{"compound": "tetragonal CuAlSe₂(110) covered by hexagonal Hf₂S(101̄2)", "method": "r2SCAN+rVV10", "remark": "this method failed a lab check: work of separation", "ideal work of separation [J m-2]": 2.31}
{"compound": "R3m GeTe(11-20) on C2/m As2Te3(201)", "method": "r2SCAN+rVV10", "ideal work of separation [J m-2]": 0.34, "shortest film–substrate distance [Å]": 2.94, "interface dipole potential step ΔV [eV]": 0.26}
{"compound": "cubic Ge(100) covered by monoclinic Ag₂SiS₃(001)", "method": "r2SCAN+rVV10", "ideal work of separation [J m-2]": 0.817, "shortest film–substrate distance [Å]": 2.46, "interface dipole potential step ΔV [eV]": -0.149}
{"compound": "Rh(001)/scheelite-type CaWO₄(112)", "method": "r2SCAN+rVV10", "remark": "this method failed a lab check: a work of adhesion's change between two substrates", "ideal work of separation [J m-2]": 1.01, "effective work of adhesion min(W_sep, 2γ_metal) [J m-2]": 1.01, "wetting angle [deg]": 132}
{"compound": "Co(0001) on HfSiO4(100) (zircon structure)", "method": "r2SCAN+rVV10", "remark": "this method failed a lab check: a work of adhesion's change between two substrates", "ideal work of separation [J m-2]": 1.01, "effective work of adhesion min(W_sep, 2γ_metal) [J m-2]": 1.01, "wetting angle [deg]": 127}
{"compound": "tetragonal SnO(001) covered by tetragonal Tb₂O₂Te(102)", "method": "r2SCAN+rVV10", "ideal work of separation [J m-2]": 0.45, "shortest film–substrate distance [Å]": 3.16, "interface dipole potential step ΔV [eV]": -0.48}
{"compound": "cubic SrN₂O₆(110) covered by orthorhombic GeSe(001)", "method": "r2SCAN+rVV10", "ideal work of separation [J m-2]": 0.25, "shortest film–substrate distance [Å]": 3.05, "interface dipole potential step ΔV [eV]": -0.57}
{"compound": "fcc Au(111) covered by L12 ScRh₃(100), lattice match 3", "method": "r2SCAN+rVV10", "ideal work of separation [J m-2]": 3.40, "shortest film–substrate distance [Å]": 2.64, "Φ(ScRh₃) − Φ(Au) [eV]": -0.804}
{"compound": "Pm-3m ZrIr3(100) on Fm-3m TiC(100)", "method": "r2SCAN+rVV10", "ideal work of separation [J m-2]": 3.90, "shortest film–substrate distance [Å]": 2.05, "Φ(ZrIr₃) − Φ(TiC) [eV]": 0.50}
{"compound": "cubic CdSe(110) covered by wolframite InNbO₄(110)", "method": "r2SCAN+rVV10", "ideal work of separation [J m-2]": 0.52, "shortest film–substrate distance [Å]": 2.24, "interface dipole potential step ΔV [eV]": -0.19}
{"compound": "Ru(0001)/Ti-terminated tetragonal perovskite-type PbTiO₃(100)", "method": "r2SCAN+rVV10", "remark": "this method failed a lab check: a work of adhesion's change between two substrates", "ideal work of separation [J m-2]": 2.05, "effective work of adhesion min(W_sep, 2γ_metal) [J m-2]": 2.05, "wetting angle [deg]": 112}
{"compound": "spinel ZnAl₂S₄(110) covered by cubic GaAs(110)", "method": "r2SCAN+rVV10", "ideal work of separation [J m-2]": 0.569, "shortest film–substrate distance [Å]": 2.38, "interface dipole potential step ΔV [eV]": 0.0715}
{"compound": "cubic LaSe(100) covered by rhombohedral NiS(101̄1)", "method": "r2SCAN+rVV10", "ideal work of separation [J m-2]": 2.03, "shortest film–substrate distance [Å]": 2.56, "Φ(NiS) − Φ(LaSe) [eV]": 3.25}
{"compound": "hexagonal NbB₂(101̄1) covered by cubic HfN(100)", "method": "r2SCAN+rVV10", "ideal work of separation [J m-2]": 2.30, "shortest film–substrate distance [Å]": 2.39, "Φ(HfN) − Φ(NbB₂) [eV]": -2.23}
{"compound": "Fm-3m YP(100) on P63/m Ba4Ta2O9(10-10)", "method": "r2SCAN+rVV10", "remark": "this method failed a lab check: work of separation", "ideal work of separation [J m-2]": 0.52}
{"compound": "rock-salt MgO(100) covered by rhombohedral B₆P(101̄1)", "method": "r2SCAN+rVV10", "ideal work of separation [J m-2]": 0.493, "shortest film–substrate distance [Å]": 2.66, "interface dipole potential step ΔV [eV]": 0.273}